When VBaNa2O4F (I4/mcm, tetragonal) is calculated with r2SCAN meta-GGA, the enthalpy of formation is -2.85 eV/atom. When vanadium tungsten silicide (VWSi) (F-43m, cubic) is calculated with DFT (PBEsol), the density is 8.705 g/cm^3, the average nearest-neighbor distance ⟨d_NN⟩ is 2.535 Å, the lattice constant a is 5.854 Å and the average W-site bond length (8 nearest neighbors) is 2.535 Å. When beta-cristobalite-type GeO2 (I-42d, tetragonal) is calculated with DFT (PBEsol), the shear modulus (VRH average) is 17.61 GPa, the E_VRH is 43.40 GPa, the single-crystal elastic constant C11 is 59.78 GPa, the single-crystal elastic constant C12 is -5.61 GPa and the single-crystal elastic constant C13 is 22.79 GPa. Measurements on GeO2 (amorphous, glass) find a Young's modulus of 43.3 GPa. Measurements on GeO2 (amorphous, vitreous) find a shear modulus of 18.9 GPa (77 K). We ran r2SCAN meta-GGA on Cs2PoO3 (P63) and found that its volume per atom is 27.1 Å3/atom.